RbTl2VF6 in P2_1/c by r²SCAN+U => principal EFG component Vzz at the Rb site -5.69 ×10²¹ V/m², EFG asymmetry parameter η at the Rb site 0.41, Rb quadrupolar coupling magnitude 18.4 MHz, highest nuclear quadrupole resonance frequency of rubidium 9.44 MHz, principal EFG component Vzz at the Tl site -6.58 ×10²¹ V/m², EFG asymmetry parameter η at the Tl site 0.69
Sc3GaO6 in R-3, holes by HSE06+SOC => maximum S²σ/τ at 300 K 17 ×10¹⁰ W/(m K² s), maximum S²σ/τ at 600 K 26 ×10¹⁰ W/(m K² s), maximum S²σ/τ at 900 K 29 ×10¹⁰ W/(m K² s)
Pa-3 PdAs2(110) on P63/mcm Ti5Si3(10-10) by r²SCAN+rVV10 => work of separation 3.26 J/m2, shortest interatomic distance across the interface 2.32 Å, Φ(PdAs2) − Φ(Ti5Si3) 1.20 eV
H6S2IBr in R3m by r²SCAN+D3(BJ) (remark: doubtful: it relaxed to a cell whose proportions differ from the given one's by over 8%) => computed band-gap energy 4.53 eV